barium cyanate (R-3c), at 300 K
functional: r2SCAN
phonon frequency below which 50% of the heat is carried: 42 1/cm
phonon frequency below which 90% of the heat is carried: 103 1/cm

HfNbS8Zr2 (C2/m), isolated sheet, 2 layers
functional: rev-vdW-DF2
energy of cleavage: 0.37 J m-2